DFT results

Sr3CoC3N3 (P6_3/m, No. 176), holes | r2SCAN+SOC (remark: The undoped crystal's own electrons and holes change the coefficient by 10 μV/K or more up to 10¹⁸ per cm³ at 900 K, and the second set's often at heavier doping and lower temperature too. Those values hang on the gap, and on giving electrons and holes the same relaxation time. r2SCAN usually makes a gap too narrow. HSE06 gives these bands a gap of 1.68 eV) | thermoelectric power at 600 K and a carrier density of 1e+18 cm⁻³: 796 μV K⁻¹ | thermoelectric power at 600 K and a carrier density of 1e+19 cm⁻³: 597 μV K⁻¹ | thermoelectric power at 600 K and a carrier density of 1e+20 cm⁻³: 398 μV K⁻¹ | thermoelectric power at 600 K and a carrier density of 1e+21 cm⁻³: 196 μV K⁻¹
CsSrCl3 (cesium strontium chloride) (P4/mbm, No. 127) | r2SCAN+rVV10 | Cs 5p orbital occupancy per atom: 6.0 | VBM-referenced center of mass of the occupied Cs 5p partial DOS: -5.77 eV | Cl 3p orbital occupancy per atom: 5.8 | VBM-referenced center of mass of the occupied Cl 3p partial DOS: -0.68 eV
PbNaP (P6_3mc, No. 186) | HSE | computed smallest valence-to-conduction band separation at the same k-point: 1.00 eV
WNbB2 (Pmc2_1, No. 26) | r²SCAN | nearest-neighbour B–B distance: 1.87 Å | minimum tungsten–boron bond distance d_min: 2.34 Å | minimum niobium–boron bond distance d_min: 2.36 Å
MoLuO4Br (P-1, No. 2) | r²SCAN | electron m* at 21° relative to [1−11]: 1.6 mₑ | electron m* at 19° relative to [110]: 2.2 mₑ | electron m* at 19° relative to [1−1−1]: 2.6 mₑ
film of Li2ZrF6(10-10) on CaMoO4(101) | r2SCAN+rVV10 | W_sep: 0.761 J m-2 | shortest nearest-neighbor distance across the interface: 1.94 Å | interface dipole potential step ΔV: -0.159 eV
UNa7S6 (R3, No. 146) | r2SCAN shifted to the HSE06 gap | computed absorption threshold measured from the band-gap energy: 0.41 eV | photon energy at which the direct absorption coefficient reaches 10 μm⁻¹: 3.34 eV | direct absorption coefficient at 589 nm: 0.00 per μm | ideal solar conversion efficiency of a 0.5 micron thick PV cell without phonon-assisted absorption: 3.1 %
Sn4Pd2LaBa (Amm2, No. 38) | r²SCAN | formation energy from the elements: -0.80 eV atom⁻¹
Bi2WO6 (C2/m), -4.5% uniaxial strain along [010] | B1WC | computed energy band gap: 3.18 eV
C6H7NS (Pc, No. 7) | r2SCAN+rVV10 | computed energy band gap: 2.91 eV
Mg3WRh4 (P4/mmm) | r²SCAN | average net Bader charge per Mg atom: 1.58 e | average net Bader charge per W atom: 0.84 e | average net Bader charge per Rh atom: -1.40 e
Zn3Ga4Al (R-3m) | r²SCAN | ρ × λ (worst axis): 7.00 ×10⁻¹⁶ Ω m²
NbWNi6 (P4/mmm) | r²SCAN | formation energy from the elements: -0.16 eV atom⁻¹
ScY2N3 (P-3m1, No. 164), Mg_Sc, under the most favorable growth conditions for the defect | r2SCAN with HSE06 band edges | formation energy at the VBM for charge state 0: 1.55 eV | formation energy at the VBM for charge state -1: 1.55 eV
Ag2BaGeSe2S2 (C2, No. 5) | r2SCAN+rVV10 | hole effective mass m_h* at 2° from [001]: 0.35 mₑ | b-axis hole effective mass: 0.38 mₑ | hole effective mass at 2° from the normal to the bc plane: 0.68 mₑ
AlHf4TiC2 (P-6m2, No. 187) | HSE | softest optical mode frequency at q = 0 (negative if unstable): 52.39 cm⁻¹
YN(100)/BaO2(001) | r2SCAN+rVV10 with HSE06 band edges | valence-band offset (YN minus BaO2): 2.31 eV | conduction-band offset (YN minus BaO2): -0.48 eV
NiSrGe (C2/m, No. 12) | r²SCAN | ε_2^inter(0.5 eV): 38 | ε_2^inter(0.75 eV): 31 | ε_2^inter(1 eV): 25 | ε_2^inter(1.25 eV): 15 | ε_2^inter(1.5 eV): 14 | ε_2^inter(2 eV): 11
ZnPtGe (P4/nmm, No. 129) | r²SCAN | Pt 5d orbital occupancy per atom: 9.1 | Pt 5d-band center vs. E_F (occupied states): -3.93 eV | Zn 3d orbital occupancy per atom: 10 | Zn 3d-band center vs. E_F (occupied states): -7.62 eV | Ge 4s orbital occupancy per atom: 1.6 | Ge 4s-band center vs. E_F (occupied states): -8.48 eV
Co3Y2Si5 (C2/c, No. 15), (010) surface plane, terminated by Si over Si and Y2Co2 | r²SCAN | E_surf: 1.49 J m-2
Ga2GeTe4 (P2_1, No. 4) | r2SCAN+rVV10 | magnetic moment per atom: 0.00 μ_B/atom
ZnO (zinc(II) oxide) (P6_3mc, No. 186), Li_i | HSE | charge-state transition level (0/1+) referenced to the VBM: 2.41 eV | charge-state transition level (0/1+) under the CBM: 0.03 eV
CdHgTe2 (R3m, No. 160), (11-20) surface plane | r2SCAN+rVV10 | surface ionization potential (IP): 5.26 eV
Mn2CaTl3Cl9 (P-3m1, No. 164) | r2SCAN+U+rVV10 | energy separation to the next valence band of the same spin: 0.00 eV
SnAg4 (I4/m, No. 87) | r²SCAN | C11: 117 GPa | C12: 78.9 GPa | C13: 81.7 GPa | C33: 112 GPa | C44: 34.7 GPa | C66: 29.5 GPa
P63mc BeO(11-20) on P212121 Ag2GeO3(011) | r2SCAN+rVV10 with HSE06 band edges | valence-band offset (BeO minus Ag2GeO3): -1.38 eV | conduction-band offset (BeO minus Ag2GeO3): 6.97 eV
Zn2BaO3 (Immm, No. 71), H_i | r2SCAN, against HSE06's band edges | donor level below the CBM: 0.33 eV | deepest defect level measured from the nearest band edge: 0.33 eV | defect acceptor level above the valence band edge: 2.83 eV
Cs2SrUSe4 (P2/m) | r2SCAN+rVV10 | VBM-referenced center of mass of the occupied Se 4p partial DOS: -2.19 eV
Mn12Sr2P7 (P-6, No. 174) | r²SCAN | magnetic moment per atom: 0.10 μ_B/atom
La5Mn2B6 (R-3m) | r²SCAN | log-log slope of magnetic moment versus volume: 1.49 | bulk modulus: 51.1 GPa
Zr8Ge7OsO32 (C2) | r²SCAN | largest atomic magnetic moment: 0.87 μB | volume magnetization μ_0M: 0.00 T | E(lowest non-FM order) − E(FM): -4 meV per magnetic atom
CuAlTe2 (copper aluminum telluride) (I-42d, No. 122), -0.75% [001] uniaxial strain | GGA-PBEsol | direction-averaged hole mass m_h (harmonic mean): 0.239 mₑ | strain energy E_s: 0.217 meV/atom | longitudinal stress in uniaxial tension (+) or compression (−): -0.328 GPa